With r2SCAN+rVV10, we obtain for C<sub>10</sub>H<sub>12</sub>CuN<sub>8</sub>O (P-1) a hull distance of 299 meV per atom, a cohesive energy (E<sub>coh</sub>) of 4.68 eV atom⁻¹ and a density of 1.71 g/cm³. Calculations on ErSeF (Pnma) with r2SCAN (remark: 4f levels left out) yield a hull distance of 21 meV per atom and a density of 7.14 g/cm³.